First-principles data

crystal & symmetry & theory & result \\
\hline
monoclinic Cu2HgSnTe2Se2 & No. 5 & HSE06+D3 & unit cell volume 418.7 Å³; number of atoms in the cell 16; volume per atom 26.17 Å³ \\
Ca$_2$Sn & P6$_3$/mmc, hexagonal & PBEsol & unit cell volume 174.3 Å³; number of atoms in the cell 6; volume per atom 29.04 Å³ \\
HfZrSn & P4/nmm, tetragonal & PBEsol & unit cell volume (Z = 2) 132.1 Å³ \\
CsSbO(OH)$_4$ & P$\bar{1}$, triclinic & r2SCAN & unit cell volume 275.9 Å³; number of formula units Z 2 \\
TiPdGe & P$\bar{6}$2m, hexagonal & PBEsol & unit cell volume 137.1 Å³; number of atoms in the cell 9 \\
AlAgCu$_4$ & F$\bar{4}$3m, cubic & LDA & unit cell volume (24 atoms) 301.3 Å³ \\
CoNi$_3$ & P$\bar{6}$m2, hexagonal & MEAM (force field) & unit cell volume (4 atoms) 43.90 Å³; volume per atom 10.98 Å³ \\
Ta$_2$IrAl & Pmmm, orthorhombic & PET-OMat-S (machine-learned potential) & unit cell volume (Z = 1) 65.18 Å³; volume per atom 16.29 Å³ \\
WP & I4$_1$md, tetragonal & PET-OMat-S (machine-learned potential) & unit cell volume 117.4 Å³; number of atoms in the cell 8 \\
SnPb$_3$Te$_4$ & Pm$\bar{3}$m, cubic & SG4 & unit cell volume 259.7 Å³; number of formula units Z 1 \\
TaCuGe & P63/mmc & LDA & unit cell volume 84.97 Å³; number of formula units Z 2 \\
CoNi2Mn & P2/m & PBEsol & unit cell volume 42.68 Å³; number of atoms in the cell 4 \\
Pd$_6$Au$_3$Ga & P2$_1$/m, monoclinic & r2SCAN & unit cell volume 312.6 Å³; number of formula units Z 2 \\
Rb$_2$CsNbO$_4$ & I$\bar{4}$, tetragonal & MACE-MPA-0 (machine-learned potential) & unit cell volume 415.4 Å³; number of atoms in the cell 16 \\
Sr$_3$La$_2$UN$_6$ & C2/m, monoclinic & r2SCAN & unit cell volume 425.0 Å³; number of atoms in the cell 24 \\
BaNi$_3$ & R$\bar{3}$m, rhombohedral & PBEsol & unit cell volume (hexagonal axes, 12 atoms) 224.1 Å³ \\
Pr2Zn5Sn & Cmcm & r2SCAN & unit cell volume 669.1 Å³; number of atoms in the cell 32; volume per atom 20.91 Å³ \\
AlGa$_3$Se$_6$ & Cm, monoclinic & PBEsol & unit cell volume 550.9 Å³; number of atoms in the cell 20; volume per atom 27.55 Å³ \\
Sr2YTaO6 & P21/c & r2SCAN & unit cell volume (Z = 2) 281.8 Å³ \\
Sc$_3$In$_2$Ga$_3$ & P$\bar{6}$m2, hexagonal & PBE & unit cell volume 173.1 Å³; number of formula units Z 1; volume per atom 21.63 Å³ \\
Zr2TiSiO8 & Cmm2 & rigid-ion Morse (force field) & unit cell volume (24 atoms) 265.3 Å³; volume per atom 11.05 Å³ \\
C$_4$H$_{10}$NO$_5$Re & Pca2$_1$, orthorhombic & rVV10 & unit cell volume 778.2 Å³; number of formula units Z 4 \\
L12 CuPd$_3$ & - & PBE & unit cell volume (4 atoms) 58.18 Å³ \\
MnPtO$_4$ & P2/m, monoclinic & r2SCAN & unit cell volume (Z = 1) 59.88 Å³; volume per atom 9.980 Å³ \\